Computed values

When Yb2CdO2(SO4) (P-1) is calculated with r2SCAN, the total magnetic moment per atom is 0.10 Bohr magnetons per atom.
When trigonal CrTeS (No. 156) is calculated with r2SCAN+rVV10, the total magnetic moment per atom is 0.85 Bohr magnetons per atom.
We ran r2SCAN+U on K2Fe(SO4)2·6H2O (P21/c) and found that its total magnetic moment per atom is 0.13 Bohr magnetons per atom.
When tetragonal CoRh₂Pd (No. 119) is calculated with r2SCAN, the total magnetic moment per atom is 1.16 Bohr magnetons per atom.
We ran r2SCAN on tetragonal Ti₂CoIr₉ (No. 123) and found that its total magnetic moment per atom is 0.00 Bohr magnetons per atom.
When tetragonal CdSn₂As₂ (No. 141) is calculated with r2SCAN+rVV10, the total magnetic moment per atom is 0.00 Bohr magnetons per atom.
When triclinic Zr₃Ti₆SbO₂₀ (No. 1) is calculated with r2SCAN, the total magnetic moment per atom is 0.00 Bohr magnetons per atom.
When murdochite-type Mg₆MnO₈ (under uniaxial strain of +1% in the [001] direction, other dimensions fixed) is calculated with BEEF-vdW, the total magnetic moment per atom is 0.20 Bohr magnetons per atom.
We ran r2SCAN+U+rVV10 on NiI3 (C2/m) and found that its total magnetic moment per atom is 0.44 Bohr magnetons per atom.
When rhombohedral TlUF₆ (No. 148) is calculated with PBEsol+SOC, the total magnetic moment per atom is 0.10 Bohr magnetons per atom.
We ran PBEsol on orthorhombic CrFePt₆ (No. 51) ((2+2) SL) and found that its total magnetic moment per atom is 0.90 Bohr magnetons per atom.
When cubic Ti₃CrC (No. 221) is calculated with r2SCAN, the total magnetic moment per atom is 0.68 Bohr magnetons per atom.